We ran r²SCAN on trigonal Ta3C2 (P-3m1) and found that its crystallographic density Dx is 14.76 g/cc, its E_compound − E_competing phases is 24 meV atom⁻¹, its E_coh per atom is 8.46 eV atom⁻¹ and its DOS at EF is 0.27 per eV per atom. When amorphous In46Sn27Ga14Zn13 oxide is calculated with r2SCAN+rVV10 (remark: a learned potential made the glass), the dens. is 6.504 g/cc, the modulus of elasticity in tension is 115.196 GPa, the average number of nearest neighbors per cation is 5.464, the mean nearest-neighbour bond distance is 2.087 Å and the formation energy relative to the pure elements is -1.784 eV atom⁻¹. When monoclinic Sc2Ti3O9 (Cc) is calculated with r²SCAN, the crystallographic density Dx is 4.09 g/cc and the E_coh per atom is 6.90 eV atom⁻¹. We ran GGA-PBEsol on hexagonal Zr6CoAs2 (P-62m) and found that its crystallographic density Dx is 7.44 g/cc, its E_compound − E_competing phases is -20 meV atom⁻¹ and its DOS at EF is 0.89 per eV per atom. We ran r²SCAN on rhombohedral La4RhAgAu2 (R-3m) and found that its crystallographic density Dx is 9.27 g/cc. We ran r2SCAN+rVV10 on a-Sb2Se3 (remark: a learned potential made the glass) and found that its dens. is 5.209 g/cc, its modulus of elasticity in tension is 18.212 GPa, its mean coordination number ⟨r⟩ is 2.543, its mean nearest-neighbour bond distance is 2.641 Å and its formation energy relative to the pure elements is -0.195 eV atom⁻¹. We ran r2SCAN+rVV10 on amorphous Hf95Al5 oxynitride with 50% N (remark: a learned potential made the glass) and found that its mass density ρm is 9.74 g/cc. When rhombohedral HgAl2SnO6 (R-3) is calculated with r²SCAN, the crystallographic density Dx is 6.172 g/cc, the average nearest-neighbour interatomic distance is 1.960 Å, the length of lattice vector a is 5.098 Å, the unit cell dimension c is 16.83 Å and the avg. distance from Al to its 3 NNs is 1.890 Å. We ran r²SCAN on trigonal HfV3Cd2C2 (P3m1) and found that its crystallographic density Dx is 8.410 g/cc, its average nearest-neighbour interatomic distance is 2.287 Å, its length of lattice vector a is 3.072 Å, its unit cell dimension c is 14.01 Å and its mean bond length between the Cd site and its 12 nearest neighbours is 3.040 Å. When tetragonal AgMgGaTe3 (I-42d) is calculated with r²SCAN, the crystallographic density Dx is 5.11 g/cc, the E_compound − E_competing phases is 15 meV atom⁻¹ and the E_coh per atom is 2.94 eV atom⁻¹. We ran r²SCAN on BaCuScS3 (Cmcm) and found that its crystallographic density Dx is 4.43 g/cc, its E_compound − E_competing phases is -67 meV atom⁻¹ and its E_coh per atom is 5.03 eV atom⁻¹. Experiment gives TaS3 (phase not stated) a density of 5.959 g/cm³ (x-ray). We ran r2SCAN+rVV10 on monoclinic tantalum trisulfide (P2_1/m) and found that its crystallographic density Dx is 6.38 g/cc, its E_compound − E_competing phases is 46 meV atom⁻¹, its E_coh per atom is 5.27 eV atom⁻¹ and its DOS at EF is 0.23 per eV per atom.